Computed values

Crystal, Symmetry, System, Functional, Adsorption energy of oxygen from HSE06 with the D4 dispersion correction [eV], Adsorption energy of sulfur from HSE06 with the D4 dispersion correction [eV], Difference in adsorption energies ΔE_ads(O) − ΔE_ads(S) from D4-corrected HSE06 [eV]
HgAg₂SiTe₃Se, "Cm, #8", (010)-oriented surface, the study of adsorption in HSE06+D4 (starting from r2SCAN+rVV10's structures), 0.48, 0.19, 0.29